Calculated properties

| formula | space group | case | method | result |
|---|---|---|---|---|
| AgAl5Se8 | P-42m | - | DFT-r2SCAN | shear modulus 19 GPa; Young's modulus 50 GPa |
| TeO2(100) | Fdd2 | film thickness 9.7 Å | r2SCAN+rVV10 | surface energy 0.86 J/m2 |
| ilmenite CoTiO3 | - | double counting: following, bands: pbesol, kelvin: 600 | PBEsol+DMFT at 600 K | magnetic ions' share of the states at the poorer edge of the gap by DMFT, taken as 0 if there is no gap or a wide band sets it 6 % |
| Li2GaAlSe4 | I-4 | at a temperature of 300 K | DFT-r2SCAN | frequency below which heat is carried in 100 nm grains (50%) 53 cm-1; frequency below which heat is carried in 100 nm grains (90%) 109 cm-1 |
| Ag2PSe5 | P1 | - | r2SCAN+rVV10 | formation energy -0.01 eV/atom |
| Ag2In2GeO6 | C2/m | - | DFT-r2SCAN | bulk over shear modulus 2.96; longitudinal sound speed 4.56 km/s; transverse sound speed 2.20 km/s; mean sound speed 2.47 km/s; Debye temperature 301 K; minimum lattice thermal conductivity 0.84 W/(m K) |
| GeNb3C3Sn | Pmm2 | +1.5% (001) biaxial strain | rVV10 | density of states within about 0.2 eV of the Fermi level 0.504 states/eV per atom; energy relative to the unstrained cell 2.829 meV/atom; mean in-plane stress, positive in tension 1.671 GPa |
| Ag2TeSe2S | Cc | - | DFT-r2SCAN | r2SCAN gap without the coupling 0.56 eV |